Simulation summary

Task: estimate the r2SCAN meta-GGA result for Zn2(SeO4)(TeO3) [P21].
Answer: electron mass within layers 1.5 m_e, electron density of states mass 1.4 m_e, effective density of conduction states at 300 K 4e+19 per cm³, distance to the next conduction band 0.55 eV, hole mass 9.0 m_e and hole mass within layers 10 m_e

Q: What does r2SCAN+rVV10 give for NbSeF2 [P-1]?
A: The largest atomic moment is 0.73 μB and the lead of parallel spins over the best other order is -38 meV per magnetic atom.

Task: estimate the r2SCAN+rVV10 result for amorphous (Nb2O5)0.611(Ta2O5)0.159(TiO2)0.23 (remark: a learned potential made the glass; the cells have voids).
Answer: density 4.78 g/cm³

Task: estimate the r2SCAN+rVV10 result for Cs3TaSe4 [Pnma] (remark: without LO-TO splitting).
Answer: top optical phonon 293 cm-1

Task: estimate the r2SCAN+U result for Zn2WMoO6 [P21/c].
Answer: effective density of valence states at 300 K 1.5e+20 per cm³, distance to the next valence band of its spin 0.00 eV and distance to the valence top of the other spin 2.02 eV

Q: What does r2SCAN meta-GGA give for Hf2NbRh5 [Pbam]?
A: The reflectance (450 nm) is 51 %, the reflectance (550 nm) is 51 %, the reflectance (633 nm) is 53 % and the reflectance (650 nm) is 53 %.

Task: estimate the r2SCAN+rVV10 result for Ba2AlAsSe5 [Pnma].
Answer: hole mass (along b) 5.0 m_e, hole mass (along a) 6.2 m_e and hole mass (along c) 15 m_e

Task: estimate the r2SCAN+U result for AlVO3 [P1].
Answer: elastic constant (C24) -7.5 GPa, elastic constant (C25) -1.8 GPa, elastic constant (C26) 0.6 GPa, elastic constant (C34) -12.7 GPa, elastic constant (C35) 1.1 GPa and elastic constant (C36) -0.6 GPa

Task: estimate the HSE06 hybrid DFT result for UIr2Ge2 [I4/mmm] (+3% biaxial strain in the (001) plane) (remark: not the ground state).
Answer: net moment 0.54 μB/atom

Task: estimate the r2SCAN+rVV10 with HSE06 band edges result for Al at the Sb position in orthorhombic Sb2S3 (site 4c at 0.35 0.25 0.96) (remark: further charges may be stable).
Answer: transition level above valence band (0/-2) 1.53 eV and transition level below conduction band (0/-2) 0.30 eV

Q: What does r2SCAN meta-GGA give for Ge2MoN4 [P21/m]?
A: The energy of formation is -0.23 eV/atom.

Q: What does r2SCAN meta-GGA give for Ag2P2O7 [C2/m]?
A: The elastic constant (C11) is 109 GPa, the elastic constant (C12) is 52.9 GPa, the elastic constant (C13) is 65.4 GPa, the elastic constant (C22) is 205 GPa, the elastic constant (C23) is 110 GPa and the elastic constant (C33) is 131 GPa.